With r2SCAN, we obtain for Y5Zn2 (C2/c) a computed band gap of 0.00 eV.